First-principles data

Li2Sc2IrPdSn2 in P-4m2 by r²SCAN -> principal EFG component Vzz at the Sc site -1.73 ×10²¹ V/m², asymmetry parameter η of the Sc EFG tensor 0.89, magnitude of the Sc quadrupole coupling constant 9.20 MHz, highest NQR transition frequency for Sc 1.80 MHz, principal EFG component Vzz at the Pd site -0.59 ×10²¹ V/m², asymmetry parameter η of the Pd EFG tensor 0.00
Au2SbTe in R3m by r²SCAN -> principal EFG component Vzz at the Sb site 4.28 ×10²¹ V/m², asymmetry parameter η of the Sb EFG tensor 0.00, magnitude of the Sb quadrupole coupling constant 56.3 MHz, highest NQR transition frequency for Sb 16.9 MHz, principal EFG component Vzz at the Te site 11.8 ×10²¹ V/m², asymmetry parameter η of the Te EFG tensor 0.00
Rb2Ca(CO3)2 in R-3m by r²SCAN -> principal EFG component Vzz at the Rb site 5.32 ×10²¹ V/m², asymmetry parameter η of the Rb EFG tensor 0.00, magnitude of the Rb quadrupole coupling constant 17.2 MHz, highest NQR transition frequency for Rb 8.58 MHz, principal EFG component Vzz at the Ca site 1.20 ×10²¹ V/m², asymmetry parameter η of the Ca EFG tensor 0.00
KLiMgO2 in C2/m by r²SCAN -> principal EFG component Vzz at the K site -1.71 ×10²¹ V/m², asymmetry parameter η of the K EFG tensor 0.07, magnitude of the K quadrupole coupling constant 2.50 MHz, highest NQR transition frequency for K 1.25 MHz, principal EFG component Vzz at the Li site 0.14 ×10²¹ V/m², asymmetry parameter η of the Li EFG tensor 0.43